DFT results

Calculations on Mg<sub>5</sub>InBi<sub>4</sub> (space group No. 12) with r2SCAN+rVV10 yield a formation energy of -0.20 eV atom⁻¹. With r2SCAN with HSE06 band edges, we obtain for Li incorporated on the Sr sublattice in Sr<sub>3</sub>B<sub>2</sub>S<sub>6</sub> (space group No. 15) (site 4e at 0 0.02 0.25) an emission FWHM at 300 K for electron capture in charge state 0 of 0.50 eV. Calculations on InRuO4 (space group P2/c) with r²SCAN yield a computed E<sub>g</sub> of 0.91 eV. With r²SCAN, we obtain for SrAgSn<sub>2</sub> (space group No. 63) a DOS(E<sub>F</sub>) of 0.39 per eV per atom. Calculations on PdPtSi (space group No. 62) with r²SCAN yield an ε<sub>1</sub> at 633 nm of -0.68 and an imaginary part of the dielectric constant at a wavelength of 633 nm of 23. Calculations on MgIr<sub>2</sub>Ga (space group No. 123) with r²SCAN yield an unscreened Drude plasma frequency ħω_p of 6.91 eV, a lowest plasmon frequency of 19.68 eV, a solar absorptivity of the opaque material of 39 %, a visible light transmittance of a 10 nm film of 32 %, a spectral width of the hyperbolic regime of 0.00 eV and an avg. Im ε<sub>inter</sub> for λ from 800 to 2500 nm of 10. With r2SCAN+rVV10, we obtain for the (10-11) surface of GaSi<sub>4</sub>As (space group No. 186) (remark: may be polar) a γ<sub>surf</sub> of 1.40 J m⁻². With N12, we obtain for Ca<sub>4</sub>Co<sub>4</sub>BCSi<sub>2</sub> (space group No. 12) a computed E<sub>g</sub> of 0.00 eV. Calculations on Sc<sub>5</sub>HfIr<sub>6</sub> (space group No. 71) with r²SCAN yield an absorptive part of the interband relative permittivity at 0.5 eV of 64, an absorptive part of the interband relative permittivity at 0.75 eV of 33, an absorptive part of the interband relative permittivity at 1 eV of 30, an absorptive part of the interband relative permittivity at 1.25 eV of 30, an absorptive part of the interband relative permittivity at 1.5 eV of 24 and an absorptive part of the interband relative permittivity at 2 eV of 12. With r²SCAN, we obtain for Sc<sub>2</sub>GaSb (space group No. 63) an unscreened Drude plasma frequency ħω_p of 2.47 eV, a minimum unscreened plasma energy over polarizations of 1.55 eV, a lowest plasmon frequency of 15.07 eV, a solar absorptivity of the opaque material of 52 %, a visible light transmittance of a 10 nm film of 28 % and a spectral width of the hyperbolic regime of 0.00 eV. Calculations on Na<sub>2</sub>SeO<sub>4</sub> (sodium selenate) (space group No. 63) with r²SCAN yield an energy above the convex hull of 16 meV atom⁻¹, an E<sub>coh</sub> per atom of 3.77 eV atom⁻¹ and a volumetric mass density of 3.27 g/cc. As measured, Na2SeO4 (orthorhombic, Fddd) has a density of 3.213 g/cm³ (290.55 K). With PBEsol+D3(BJ), we obtain for Mg<sub>7</sub>In (space group No. 187) (remark: doubtful: it includes the strain energy of another functional's geometry) a formation energy of -0.04 eV atom⁻¹.